{"compound": "Pt4SiGe3", "space_group": "Pm", "method": "r²SCAN", "volume [Å³/atom]": 16}
{"compound": "Li4Ba3SrP4", "space_group": "P-3m1", "system": "(10-13) slab", "method": "r²SCAN", "surface ionization energy [eV]": 2.9}